| Crystal | Symmetry | System | Theory | Remark | Result | measured |
|---|---|---|---|---|---|---|
| α-manganese thiogallate | - | - | r2SCAN | - | occupation n_3d per Mn atom 5.3; DOS-weighted average of E − E_VBM over occupied Mn 3d states -2.84 eV; occupation n_4s per Ga atom 1.0; DOS-weighted average of E − E_VBM over occupied Ga 4s states -8.52 eV; occupation n_4p per Ga atom 1.7; occupation n_3p per S atom 4.7 | - |
| ScCo2 | Fd-3m | - | BLYP | - | lattice constant a 6.968 Å | a = 6.921 Å (C15 Cu2Mg type) |
| tetragonal BaCaSi (barium calcium silicide) | P4/nmm | conduction-band electrons | HSE06 with spin–orbit coupling | - | thermopower at room temperature for a doping level of 1e+18 cm⁻³ -326 uV/K; thermopower at room temperature for a doping level of 1e+19 cm⁻³ -149 uV/K; thermopower at room temperature for a doping level of 1e+20 cm⁻³ -47 uV/K | - |
| rhombohedral Sc-Pd-Ga compound ScPd3Ga3 | R-3 | - | r2SCAN | - | width of the hyperbolic frequency range 0.00 eV; interband ε2 averaged over 800–2500 nm 38 | - |
| orthorhombic Hf(SO4)2 (hafnium sulfate) | Pnma | conduction-band electrons | r2SCAN with spin–orbit coupling | - | thermopower at room temperature for a doping level of 1e+18 cm⁻³ -658 uV/K; thermopower at room temperature for a doping level of 1e+19 cm⁻³ -460 uV/K; thermopower at room temperature for a doping level of 1e+20 cm⁻³ -263 uV/K; thermopower at room temperature for a doping level of 1e+21 cm⁻³ -81 uV/K | - |
| rhombohedral Nd7MnBr12 (neodymium manganese bromide) | R-3 | - | r2SCAN+rVV10 | - | occupation n_5d per Nd atom 2.0; DOS-weighted average of E − E_VBM over occupied Nd 5d states -2.88 eV; occupation n_3d per Mn atom 5.5; DOS-weighted average of E − E_VBM over occupied Mn 3d states -2.67 eV; occupation n_4p per Br atom 5.4; DOS-weighted average of E − E_VBM over occupied Br 4p states -5.03 eV | - |
| orthorhombic Al5Sb3Te3 | Pmm2 | - | HSE06 | - | computed minimum vertical gap between the valence and conduction bands 1.57 eV; computed energy gap including spin-orbit interaction 1.43 eV; computed lowest direct energy gap with spin–orbit effects 1.50 eV | - |
| a-In–Ge–As–Se (10 at.% In, 23 at.% Ge, 35 at.% As and 32 at.% Se) | - | - | r2SCAN+rVV10 | a learned potential made the glass | mass density (ρ) 4.97 g/cm³ | - |
| BiTi8O7 | Cmmm | - | r2SCAN | - | nearest-neighbour bond length d(Ti–O) 1.98 Å; nearest-neighbour bond length d(Bi–Ti) 2.97 Å | - |
| tetragonal Co-Ga compound CoGa5 | I4/mcm | - | r2SCAN | - | incompressibility 96 GPa | - |
| Hf3Co2CuAu2 | Ama2 | - | r2SCAN | - | formation energy per atom -0.38 eV atom⁻¹ | - |
| cubic Pr-Au-Bi compound Pr3Au3Bi4 | I-43d | - | r2SCAN+rVV10 | without LO-TO splitting | maximum zone-center phonon frequency (no LO-TO splitting) 138 cm^-1 | - |
| tetragonal CrGeVO6 | P4_2nm | at 300 kelvin | r2SCAN+U | - | lattice contribution to the thermal conductivity parallel to a 10 W/m-K; b-axis lattice thermal conductivity 10 W/m-K; κL,c 9.8 W/m-K | - |
| monoclinic RbV4S8 (rubidium vanadium sulfide) | C2/m | - | r2SCAN | - | magnetization 0.18 T; spin polarization ratio at the Fermi level 81 % | - |
| cubic Co-Ir-Ga compound CoIrGa2 | Fm-3m | - | r2SCAN | - | Drude plasma frequency 4.83 eV; rms electron group velocity at EF 6.77 ×10⁵ m/s; electrical resistivity times electron MFP 14.9 ×10⁻¹⁶ Ω m² | - |
| tetragonal Ba-In compound BaIn4 | I4/mmm | - | r2SCAN | - | Im ε_inter at ħω = 0.5 eV 47; Im ε_inter at ħω = 0.75 eV 28; Im ε_inter at ħω = 1 eV 25; Im ε_inter at ħω = 1.25 eV 28; Im ε_inter at ħω = 1.5 eV 28; Im ε_inter at ħω = 2 eV 26 | - |
| a-Pb0.38Nb0.32Bi0.3Ox | - | - | r2SCAN+rVV10 | a learned potential made the glass; this method failed its lab check; its conductivities tend to be low | κ at room temperature in the Allen-Feldman model 0.436 W/m-K; α(300 K) 0.230 mm²/s | - |
| monoclinic AgZnGaTe3 (silver zinc gallium telluride) | Cm | N-for-Te substitution, 2a site at (0.83, 0, 0.08) | r2SCAN+rVV10 with HSE06 band edges | - | (0/-) thermodynamic transition level above the valence band edge 0.03 eV; (0/-) thermodynamic transition level below the conduction band edge 0.94 eV | - |
| monoclinic SnBiBS4 | P2_1 | S vacancy, Wyckoff 2a (0.1, 0.48, 0.92), at the chemical potential limit that most favors the defect | r2SCAN+rVV10 with HSE06 band edges | further charges may be stable | formation energy with the Fermi level at midgap 1.40 eV | - |
| zinc-blende InP | F-43m | +5.4% shear strain between [001] and [110] | HSE06 | - | computed Eg 1.15 eV | unstrained InP (zincblende, F-43m): band gap = 1.34 eV (300 K, direct) |
| K2CeCu2S4 | C2/m | - | r2SCAN | - | shear elastic modulus 22 GPa; modulus of elasticity 57 GPa | - |
| monoclinic C10H18Al2N2O12 | C2 | - | HSE06 | - | computed minimum vertical gap between the valence and conduction bands 6.67 eV; computed energy gap including spin-orbit interaction 6.62 eV | - |
| trigonal Pt2HfSe5Te | P3m1 | - | vdW-DF3-opt2 | - | electronic density of states near the Fermi level (within about 0.2 eV) 0.252 states/eV per atom | - |
| Hf4Nb4AlIn | Cmmm | - | PBEsol | - | formation energy per atom -0.14 eV atom⁻¹ | - |